{"compound": "CdGaAsS", "space_group": "No. 160", "system": "600 K", "method": "r2SCAN meta-GGA", "median mean free path of heat-carrying phonons [nm]": 45, "thermal-conductivity-weighted median phonon group velocity [km s⁻¹]": 2.3, "median τph (heat carriers) [ps]": 23}